{"formula": "ScAg2Zn", "sg": "Cmcm", "xc": "r²SCAN", "volume of the conventional unit cell (Z = 4) [Å³]": 284.0, "volume per atom [Å³]": 17.75}
{"formula": "ThBC", "sg": "P4122", "xc": "r²SCAN", "unit cell volume (Z = 8) [Å³]": 364.6, "volume per atom [Å³]": 15.19}
{"formula": "Zr2RuAl3", "sg": "R-3m", "xc": "HSE06", "unit cell volume (hexagonal axes) [Å³]": 305.5, "number of formula units Z": 3}
{"formula": "Y6Fe2Al", "sg": "Immm", "xc": "r²SCAN", "cell volume V [Å³]": 929.5, "number of formula units Z": 4}
{"formula": "ScInTe3", "sg": "P21/m", "xc": "PET-MAD-S 1.6+D3(BJ) (machine-learned potential)", "volume of the conventional unit cell (10 atoms) [Å³]": 332.8, "volume per atom [Å³]": 33.28}
{"formula": "Y2MgN", "sg": "P63/mmc", "xc": "r²SCAN", "unit cell volume [Å³]": 176.7, "number of formula units Z": 2}
{"formula": "InGa3P2Sb2", "sg": "C2", "xc": "HSE06", "conventional cell volume [Å³]": 409.3, "number of formula units Z": 2, "volume per atom [Å³]": 25.58}
{"formula": "GeO2", "sg": "C2/c", "xc": "rigid-ion Morse (force field)", "unit cell volume (Z = 16) [Å³]": 681.7, "volume per atom [Å³]": 14.20}
{"formula": "Ti3N3IBr2", "sg": "Pmmn", "xc": "r2SCAN+rVV10", "conventional cell volume [Å³]": 346.9, "number of formula units Z": 2, "volume per atom [Å³]": 19.27}
{"formula": "ZnSiPBi", "sg": "I212121", "xc": "r²SCAN", "cell volume (Z = 4) [Å³]": 385.3}
{"formula": "Pb3ZrHf2O9", "sg": "P4mm", "xc": "rev-vdW-DF2", "volume of the conventional unit cell [Å³]": 215.6, "number of formula units Z": 1, "volume per atom [Å³]": 14.38}
{"formula": "Li2CrTcO4", "sg": "Cm", "xc": "r2SCAN+rVV10", "unit cell volume (32 atoms) [Å³]": 283.5}
{"formula": "NaAlS2", "sg": "R-3m", "xc": "HSE06", "conventional cell volume (hexagonal axes, Z = 3) [Å³]": 255.8}
{"formula": "LiHfPtAl", "sg": "F-43m", "xc": "WC", "unit cell volume (Z = 4) [Å³]": 248.0}
{"formula": "ordered Ge0.4Si0.6", "sg": "Imm2", "xc": "LDA", "cell volume (20 atoms) [Å³]": 407.7}
{"formula": "BiFeO3", "sg": "R-3c", "xc": "r²SCAN", "conventional cell volume (hexagonal axes, 30 atoms) [Å³]": 360.9}
{"formula": "Hf2TiMoO8", "sg": "P2", "xc": "CHGNet 0.3.0 (machine-learned potential)", "volume of the conventional unit cell [Å³]": 160.7, "number of atoms in the cell": 12}
{"formula": "RhPd8Ag2", "sg": "C2/m", "xc": "r²SCAN", "volume of the conventional unit cell [Å³]": 335.9, "number of formula units Z": 2}
{"formula": "SrCaSn2O6", "sg": "P4/mmm", "xc": "GGA-PBEsol", "unit-cell volume (10 atoms) [Å³]": 132.0}
{"formula": "Hf3SiN", "sg": "Cmcm", "xc": "r²SCAN", "unit-cell volume [Å³]": 316.4, "number of formula units Z": 4}
{"formula": "La2CoSnO6", "sg": "P21/c", "xc": "r2SCAN+U+rVV10", "unit cell volume (20 atoms) [Å³]": 260.2}
{"formula": "RhPt3Ge4", "sg": "Pm", "xc": "r²SCAN", "cell volume V (Z = 1) [Å³]": 128.1}
{"formula": "InGaPSb", "sg": "Pm", "xc": "SevenNet-0 (machine-learned potential)", "unit cell volume (8 atoms) [Å³]": 224.9}
{"formula": "Cs3LiAg2Te3", "sg": "Pmmn", "xc": "r2SCAN+rVV10", "conventional cell volume [Å³]": 623.2, "number of atoms in the cell": 18}
{"formula": "CaNiAgSi2", "sg": "F222", "xc": "MACE-MPA-0 (machine-learned potential)", "volume of the conventional unit cell [Å³]": 347.2, "number of atoms in the cell": 20}
{"formula": "LiNiVO4", "sg": "P2/c", "xc": "r2SCAN+U", "volume of the conventional unit cell (Z = 4) [Å³]": 275.2, "volume per atom [Å³]": 9.830}
{"formula": "TaW3", "sg": "Fm-3m", "xc": "PET-OMAD-S (machine-learned potential)", "unit cell volume [Å³]": 257.5, "number of atoms in the cell": 16}
{"formula": "HfWN2", "sg": "P-6m2", "xc": "r²SCAN", "unit cell volume [Å³]": 43.29, "number of formula units Z": 1}
{"formula": "BaPdS2", "sg": "Cmcm", "xc": "r²SCAN", "unit cell volume [Å³]": 413.8, "number of formula units Z": 4}
{"formula": "Rb4IrAuC4", "sg": "P-3m1", "xc": "GGA-PBE", "unit cell volume (Z = 1) [Å³]": 276.8, "volume per atom [Å³]": 27.68}
{"formula": "LiZrIrNi", "sg": "F-43m", "xc": "r²SCAN", "unit cell volume [Å³]": 235.5, "number of atoms in the cell": 16}
{"formula": "K2Mn4O7", "sg": "P-31m", "xc": "PBE+U", "unit-cell volume [Å³]": 170.3, "number of atoms in the cell": 13}